Computed values

When CaSiTeO6 (space group No. 149) is calculated with r2SCAN, the strongest Raman line is 744 cm-1, the strongest Raman line percent of area is 67, the strongest Raman line efficiency is 310 ×10⁻⁹ per cm per sr, the total Raman efficiency is 460 ×10⁻⁹ per cm per sr and the mean electronic permittivity is 3.22.
We ran r2SCAN on WMoO6 (space group Amm2) and found that its strongest Raman line is 860 cm-1, its strongest Raman line percent of area is 34, its strongest Raman line efficiency is 1700 ×10⁻⁹ per cm per sr, its total Raman efficiency is 5000 ×10⁻⁹ per cm per sr and its mean electronic permittivity is 5.11.
When AgSc5S8 (space group No. 216) is calculated with r2SCAN, the strongest Raman line is 374 cm-1, the strongest Raman line percent of area is 28, the strongest Raman line efficiency is 1200 ×10⁻⁹ per cm per sr, the total Raman efficiency is 4400 ×10⁻⁹ per cm per sr and the mean electronic permittivity is 6.62.
We ran r2SCAN+rVV10 and r2SCAN on KYGeS4 (space group No. 4) and found that its strongest Raman line is 380 cm-1, its strongest Raman line percent of area is 18, its strongest Raman line efficiency is 380 ×10⁻⁹ per cm per sr, its total Raman efficiency is 2000 ×10⁻⁹ per cm per sr and its mean electronic permittivity is 4.54.
We ran r2SCAN on CaSc2HfS6 (space group No. 146) and found that its strongest Raman line is 112 cm-1, its strongest Raman line percent of area is 18, its strongest Raman line efficiency is 670 ×10⁻⁹ per cm per sr, its total Raman efficiency is 3700 ×10⁻⁹ per cm per sr and its mean electronic permittivity is 6.80.
We ran r2SCAN on Nb2O5 (space group No. 19) and found that its strongest Raman line is 715 cm-1, its strongest Raman line percent of area is 23, its strongest Raman line efficiency is 670 ×10⁻⁹ per cm per sr, its total Raman efficiency is 3000 ×10⁻⁹ per cm per sr and its mean electronic permittivity is 4.55.
We ran r2SCAN on half-Heusler TiIrAs (space group No. 216) and found that its strongest Raman line is 257 cm-1, its strongest Raman line percent of area is 65, its strongest Raman line efficiency is 5200 ×10⁻⁹ per cm per sr, its total Raman efficiency is 7900 ×10⁻⁹ per cm per sr and its mean electronic permittivity is 16.93.
When AgGaP2S6 (space group C2) is calculated with r2SCAN+rVV10 and r2SCAN, the strongest Raman line is 373 cm-1, the strongest Raman line percent of area is 28, the strongest Raman line efficiency is 1600 ×10⁻⁹ per cm per sr, the total Raman efficiency is 5900 ×10⁻⁹ per cm per sr and the mean electronic permittivity is 6.57.
When gamma-Y2Si2O7 (space group P21/c) is calculated with r2SCAN, the strongest Raman line is 405 cm-1, the strongest Raman line percent of area is 15, the strongest Raman line efficiency is 17 ×10⁻⁹ per cm per sr, the total Raman efficiency is 110 ×10⁻⁹ per cm per sr and the mean electronic permittivity is 3.09.
We ran r2SCAN on NbAu2 (space group P6/mmm) and found that its strongest Raman line is 171 cm-1.
We ran r2SCAN on Heusler ScPt2In and found that its strongest Raman line is 60 cm-1.
We ran r2SCAN on Ca2Al2O5 (space group Ima2) and found that its strongest Raman line is 769 cm-1, its strongest Raman line percent of area is 25, its strongest Raman line efficiency is 11 ×10⁻⁹ per cm per sr, its total Raman efficiency is 46 ×10⁻⁹ per cm per sr and its mean electronic permittivity is 3.21.